Calculated properties

1. Co2FeB (Pnma): DFT (r2SCAN) rms vibrational amplitude of Fe in the a direction at 298 K 0.062 Å, root-mean-square displacement of iron atoms along b at 298 K 0.069 Å, square root of the c-axis mean-square displacement (MSD) of Fe at 298 K 0.072 Å, rms vibrational amplitude of Co in the a direction at 298 K 0.065 Å, root-mean-square displacement of cobalt atoms along b at 298 K 0.060 Å, square root of the c-axis mean-square displacement (MSD) of Co at 298 K 0.063 Å